Q: What does r2SCAN give for tetragonal Nb7Mo5 (P4/mmm)?
A: The principal plasma energy ratio ħω_p,mid/ħω_p,max is 1, the flat-surface solar absorptance is 32 %, the daylight transmittance at a film thickness of 10 nm is 16 %, the Q_LSP (−ε′/ε″) at 633 nm is 0.14, the reflectance (633 nm) is 61 % and the reflectivity difference ΔR between polarisations at λ = 633 nm is 0 points.